InSbTe3 [R3m, #160]
functional: HSEsol
unit-cell volume (hexagonal axes): 468.3 Å³
number of atoms in the cell: 15

AuMgPd6 [P4/mmm, #123]
functional: PET-OMAD-S (machine-learned potential)
volume of the conventional unit cell (Z = 1): 120.0 Å³
volume per atom: 15.00 Å³

NaInO2 (sodium indate) [R-3m, #166]
functional: r2SCAN
cell volume V (hexagonal axes, Z = 3): 148.4 Å³

Co3Ni2Si10 [R-3m]
functional: PET-OMat-S (machine-learned potential)
conventional cell volume (hexagonal axes): 582.2 Å³
number of formula units Z: 3

Al2CuRu2 [I4mm, #107]
functional: r2SCAN
unit cell volume (10 atoms): 130.6 Å³

NRb [Pmmm, #47]
functional: r2SCAN
volume of the conventional unit cell: 134.8 Å³
number of atoms in the cell: 4
volume per atom: 33.70 Å³

FeIrLaSi2 [I-4m2, #119]
functional: r2SCAN
volume of the unit cell: 172.5 Å³
number of formula units Z: 2
volume per atom: 17.25 Å³

chalcopyrite lithium indium telluride [I-42d, #122]
functional: LDA
volume of the conventional unit cell: 497.2 Å³
number of atoms in the cell: 16

BiO(NO3) (bismuthyl nitrate) [P2_1/c, #14]
functional: optB86b-vdW
conventional cell volume (Z = 4): 328.3 Å³

Cd4HgSeTe4 [Imm2, #44]
functional: PET-MAD-S 1.6+D3(BJ) (machine-learned potential)
unit cell volume: 667.0 Å³
number of formula units Z: 2

WS2 (tungsten disulfide) [P6_3mc, #186]
functional: r²SCAN+rVV10
cell volume V (Z = 2): 107.9 Å³

LaNbO3 [P1, #1]
functional: r2SCAN
cell volume: 858.0 Å³
number of formula units Z: 12

NaSTl [P3m1, #156]
functional: PBEsol
volume of the conventional unit cell (3 atoms): 79.26 Å³

Ca2O6PSc [I4/m, #87]
functional: CHGNet 0.3.0+D3(BJ) (machine-learned potential)
unit cell volume (Z = 2): 211.8 Å³

ordered Zr0.4Ti0.6C [Immm, #71]
functional: r2SCAN
conventional cell volume (20 atoms): 227.2 Å³
volume per atom: 11.36 Å³

YB6 [Pm-3m]
functional: LDA
cell volume V: 65.75 Å³
number of atoms in the cell: 7
volume per atom: 9.392 Å³

Cu2CdGeS4 [I-42m]
functional: PET-OMAD-S (machine-learned potential)
volume of the conventional unit cell: 309.2 Å³
number of formula units Z: 2

HfN2Zr [P-3m1, #164]
functional: MACE-MPA-0 (machine-learned potential)
volume of the unit cell: 95.75 Å³
number of formula units Z: 2

Al3As2InP2 [Amm2, #38]
functional: r2SCAN
cell volume V: 366.1 Å³
number of formula units Z: 2

CsAu (cesium auride) [P-6m2, #187]
functional: r2SCAN
volume of the unit cell: 94.88 Å³
number of atoms in the cell: 2

AlCu2InO4 [P-3m1, #164]
functional: PBEsol
unit cell volume: 94.09 Å³
number of formula units Z: 1

GeV [P2_13, #198]
functional: PBEsol
volume of the unit cell (8 atoms): 111.7 Å³

ordered Cd0.5Hg0.5S0.25Se0.25Te0.5 [Amm2, #38]
functional: PET-OMAD-S (machine-learned potential)
unit cell volume: 486.9 Å³
number of atoms in the cell: 16
volume per atom: 30.43 Å³

GeC (germanium carbide) [Cm, #8]
functional: PBE
volume of the conventional unit cell (20 atoms): 246.1 Å³

As4Ba4Hf [P-43n, #218]
functional: r²SCAN+rVV10
cell volume V (Z = 8): 2516 Å³
volume per atom: 34.95 Å³

stannite Cu2SiTe4Zn
functional: HSE06
cell volume V (Z = 2): 430.1 Å³

NaS2Sc [R-3m, #166]
functional: LDA
unit-cell volume (hexagonal axes, 12 atoms): 228.2 Å³

GeO4Sn [P2_1/c, #14]
functional: MACE-MPA-0 (machine-learned potential)
unit cell volume: 133.1 Å³
number of formula units Z: 2

C4HfW2Zr [P2/m, #10]
functional: PBEsol
volume of the conventional unit cell: 89.34 Å³
number of formula units Z: 1

MnMo3Sb4O4F36 [P1]
functional: r²SCAN+rVV10
volume of the unit cell: 670.1 Å³
number of formula units Z: 1

AlCo3MoTa3 [P-6m2, #187]
functional: r2SCAN
volume of the conventional unit cell (Z = 1): 116.4 Å³

N3Nb5V [Cm, #8]
functional: PET-OMat-S (machine-learned potential)
unit-cell volume (18 atoms): 239.5 Å³